1. FeS [Cmme, No. 67]: r2SCAN+rVV10 isochoric heat capacity CV at T = 50 K 9.6 J/(mol K), isochoric heat capacity CV at T = 100 K 23.2 J/(mol K), isochoric heat capacity CV at T = 200 K 39.0 J/(mol K), isochoric heat capacity CV at T = 298 K 44.4 J/(mol K), isochoric heat capacity CV at T = 600 K 48.4 J/(mol K), isochoric heat capacity CV at T = 1000 K 49.4 J/(mol K) [measured: FeS (pyrrhotite): heat capacity = 12.08 cal/(mol K) (298 K, iron-rich)]
2. NbWCN [Pmn21]: PBEsol+DMFT coefficient of the T-linear term in the electronic heat capacity 1.228 mJ/(mol K²)